First-principles data

Ag2Be2SnS5 [Pna21] was studied in r²SCAN+rVV10, where its unit cell volume equals 774.0 Å³ and its number of formula units Z equals 4. RuCo2CuRh2Al6 [Pmm2] was studied in PBEsol, where its volume of the conventional unit cell (12 atoms) equals 150.2 Å³ and its volume per atom equals 12.52 Å³. Li2Mn3GaO8 [R-3m] was studied in r²SCAN, where its cell volume V (hexagonal axes, 42 atoms) equals 403.8 Å³ and its volume per atom equals 9.614 Å³. Within r²SCAN, Gd6As2P3Te [C2/m] is found to have a volume of the conventional unit cell of 606.4 Å³, a number of atoms in the cell of 24 and a volume per atom of 25.27 Å³. Within PET-MAD-S 1.6 (machine-learned potential), Ca4MgTe5 [R-3m] is found to have a conventional cell volume (hexagonal axes, 30 atoms) of 936.8 Å³. Within revTPSS, A15 Mo3Ga is found to have a volume of the unit cell (Z = 2) of 119.2 Å³. Within rSCAN, ScInAl2N4 [P-4m2] is found to have a cell volume V of 100.4 Å³, a number of atoms in the cell of 8 and a volume per atom of 12.55 Å³. MnCuPtAu [Pmmm] was studied in HSEsol, where its unit-cell volume equals 58.21 Å³ and its number of formula units Z equals 1. Within PBE, simple cubic tin is found to have a volume of the unit cell of 29.30 Å³ and a number of atoms in the cell of 1. MgV2O5 [Cmcm] was studied in PET-OMat-S (machine-learned potential), where its conventional cell volume (32 atoms) equals 424.5 Å³. Ni7PtAl4 [Pm] was studied in HISS, where its cell volume V (12 atoms) equals 138.3 Å³. Fe2CoPtNi2 [P4mm] was studied in r²SCAN, where its unit cell volume (6 atoms) equals 72.06 Å³. As2OTe2 [P4/nmm] was studied in MACE-MPA-0 (machine-learned potential), where its conventional cell volume (Z = 2) equals 228.4 Å³ and its volume per atom equals 22.84 Å³. Within CHGNet 0.3.0 (machine-learned potential), Fe3TeO6 [R-3] (remark: not the ground state; doubtful: it relaxed to a cell whose proportions differ from the given one's by over 8%) is found to have a volume of the conventional unit cell (hexagonal axes, 60 atoms) of 727.4 Å³. LaY7 [Fm-3m] was studied in r²SCAN, where its volume of the conventional unit cell equals 1089 Å³ and its number of formula units Z equals 4. NbWS4 [Cm] was studied in r²SCAN+D3(BJ), where its cell volume V equals 221.9 Å³ and its number of formula units Z equals 2. Within PET-OMat-S (machine-learned potential), MnCoGe [P63/mmc] is found to have a unit-cell volume of 73.84 Å³ and a number of formula units Z of 2. RbVF3 [P63/mmc] was studied in r²SCAN, where its cell volume V (Z = 2) equals 162.3 Å³ and its volume per atom equals 16.23 Å³. Within r²SCAN, TiMoN2 [P63/mmc] is found to have a conventional cell volume (8 atoms) of 78.48 Å³. Rb2NaRhF6 [Fm-3m] was studied in r²SCAN, where its unit cell volume equals 607.4 Å³ and its number of atoms in the cell equals 40. Within PET-MAD-S 1.6 (machine-learned potential), HfTiRuPtSb2 [Cc] is found to have a volume of the unit cell of 484.5 Å³ and a number of formula units Z of 4. Within r²SCAN, Ta5W5Au4 [Cmmm] is found to have a volume of the conventional unit cell (28 atoms) of 472.4 Å³ and a volume per atom of 16.87 Å³. Mg3B4O [P3m1] was studied in r²SCAN, where its volume of the conventional unit cell (16 atoms) equals 162.2 Å³ and its volume per atom equals 10.14 Å³. Within r²SCAN+D4, 1T-zirconium disulfide is found to have a unit cell volume (3 atoms) of 69.63 Å³. Within r²SCAN, NaNb3Cl8 [R-3m] is found to have a unit cell volume (hexagonal axes, 72 atoms) of 1696 Å³ and a volume per atom of 23.55 Å³. SrLaAgS3 [C2/m] was studied in r²SCAN+rVV10, where its cell volume V (Z = 4) equals 594.2 Å³ and its volume per atom equals 24.76 Å³. Within r²SCAN, Na3TlI4 [Cmmm] is found to have a unit-cell volume of 585.8 Å³ and a number of formula units Z of 2. Within PBEsol, YScTa2O8 [P1] is found to have a unit cell volume (Z = 1) of 135.8 Å³. Within rVV10, ReO3-type tungsten trioxide is found to have a volume of the unit cell (Z = 1) of 56.94 Å³. AlNbO2Se2 [Cmmm] was studied in CHGNet 0.3.0 (machine-learned potential), where its cell volume equals 191.4 Å³ and its number of atoms in the cell equals 12. In3AsTeSe2 [Cm] was studied in r²SCAN+rVV10, where its cell volume equals 434.3 Å³ and its number of atoms in the cell equals 14. In [I4/mmm] was studied in PBE, where its unit cell volume equals 54.79 Å³, its number of atoms in the cell equals 2 and its volume per atom equals 27.39 Å³.